We ran r2SCAN+U on trigonal Cl6CoNaPu in No. 163 and found that its unit cell volume (Z = 2) is 469.8 Å³.